1. Ga1 Ge2 Rh2 (P-3m1, #164): r²SCAN magnetization M 0.00 μ_B/atom
2. Be1 Sb2 (P-3m1, #164): r2SCAN+rVV10 magnetization M 0.00 μ_B/atom
3. Ca1 Ni5 (P6/mmm, #191): r²SCAN magnetization M 0.43 μ_B/atom
4. BaGa2Se4 (I422): r2SCAN+rVV10 magnetization M 0.00 μ_B/atom